perovskite sodium magnesium hydride
functional: r2SCAN meta-GGA
energy above the convex hull: 0.0 meV per atom
E_coh per atom: 2.26 eV per atom
crystal density: 1.52 g/cc

Fr2LiScF6 (Fm-3m)
functional: r2SCAN meta-GGA
energy above the convex hull: 50 meV per atom
crystal density: 5.93 g/cc
formation energy E_f calculated with spin–orbit coupling (SOC): -3.496 eV per atom

Cs2Bi2Ga2O7 (P-3m1)
functional: r2SCAN meta-GGA
energy above the convex hull: 0.0 meV per atom
E_coh per atom: 4.16 eV per atom
crystal density: 5.69 g/cc
formation energy E_f calculated with spin–orbit coupling (SOC): -1.682 eV per atom

ZnNiGe2O6 (P21/c)
functional: r2SCAN+U
energy above the convex hull: 53 meV per atom
crystal density: 5.35 g/cc